First-principles data

[r2SCAN] FeBeSi (I4mm): unit cell volume (6 atoms) = 57.12 Å³, volume per atom = 9.520 Å³
[r2SCAN] rhombohedral Ti3Co4In (#166): unit-cell volume (hexagonal axes) = 326.9 Å³, number of formula units Z = 3